According to DFT (PBEsol), LiPdGa2 (Fm-3m) has a unit cell volume (16 atoms) of 225.0 Å³.
At the r²SCAN+rVV10 level, Po2Te3 (R-3m) shows a unit cell volume (hexagonal axes, Z = 3) of 504.3 Å³ and a volume per atom of 33.62 Å³.
According to r2SCAN meta-GGA, HfPtAl (P-62m) has a unit cell volume (9 atoms) of 156.5 Å³.
According to DFT (PBEsol), PbSi4C5 (I-4) has a unit cell volume of 230.7 Å³ and a number of atoms in the cell of 20.
At the DFT-LDA level, InGaAlAs3 (P3m1) shows a cell volume V (Z = 1) of 143.8 Å³ and a volume per atom of 23.97 Å³.
At the BLYP level, CoNiGe2 (Pmn21) shows a cell volume (8 atoms) of 115.3 Å³.
According to r2SCAN meta-GGA, Nb3P2 (P4/mbm) has a cell volume V (10 atoms) of 154.5 Å³ and a volume per atom of 15.45 Å³.
According to MACE-MPA-0 (machine-learned potential), Be2Zn3Se5 (R3m) has a volume of the conventional unit cell (hexagonal axes, 30 atoms) of 637.1 Å³ and a volume per atom of 21.24 Å³.
At the r2SCAN meta-GGA level, Cs2Th(AsO4)2 (I41/amd) shows a cell volume V of 1007 Å³ and a number of formula units Z of 4.
At the DFT (PBEsol) level, Sr4O2TeSe (Amm2) shows a cell volume of 420.5 Å³ and a number of atoms in the cell of 16.
At the PET-OMat-S (machine-learned potential) level, Sn5Ge4Si (Cm) shows a cell volume of 587.3 Å³ and a number of formula units Z of 2.
At the DFT-LDA level, half-Heusler HfRhBi shows a volume of the unit cell (Z = 4) of 250.1 Å³.